Q: What does r2SCAN give for C1 Ge2 Y4 in Cmce, #64?
A: The N(E_F) is 0.053 per eV per atom.

Q: What does r2SCAN give for B2 Ni1 Rh5 Zn2 in P4/mbm, #127?
A: The N(E_F) is 0.36 per eV per atom.

Task: estimate the r²SCAN+rVV10 result for In1 Mn2 Se6 Tl2 in C2/m, #12.
Answer: N(E_F) 0.32 per eV per atom

Q: What does r²SCAN+rVV10 give for La4 S3 Sn1 in I4/mmm, #139?
A: The N(E_F) is 0.39 per eV per atom.

Q: What does r²SCAN+U give for Bi1 Ni1 O6 Te1 in P3̄1c, #163?
A: The N(E_F) is 0.22 per eV per atom.

Q: What does r2SCAN give for Au2 Ba2 Pt1 in C2/m, #12?
A: The N(E_F) is 0.39 per eV per atom.

Task: estimate the r2SCAN result for P2 Te1 Y3 in P3̄m1, #164.
Answer: N(E_F) 0.22 per eV per atom

Q: What does r2SCAN give for Cu5 S7 Sn2 in Cc, #9?
A: The N(E_F) is 0.38 per eV per atom.

Task: estimate the r2SCAN result for Ce3 N5 Si1 in I4/mcm, #140.
Answer: N(E_F) 0.44 per eV per atom

Task: estimate the r2SCAN result for V4GeC2Sb in P-6m2.
Answer: N(E_F) 0.46 per eV per atom

Task: estimate the r2SCAN result for GdPaMn4Si4 in P4/mmm.
Answer: N(E_F) 0.54 per eV per atom

Task: estimate the r2SCAN result for As1 N1 Ni1 Sr2 in P4/mmm, #123.
Answer: N(E_F) 0.34 per eV per atom

Task: estimate the r²SCAN+U result for Nb1 Ni3 O16 P4 in Pm, #6.
Answer: N(E_F) 0.093 per eV per atom

Q: What does r2SCAN give for Ti2Au6Zn in C2/m?
A: The N(E_F) is 0.41 per eV per atom.

Q: What does r2SCAN give for Fe5NiAl6 in Cmmm?
A: The N(E_F) is 0.42 per eV per atom.

Q: What does r2SCAN give for Au2 Ca1 La1 in Amm2, #38?
A: The N(E_F) is 0.72 per eV per atom.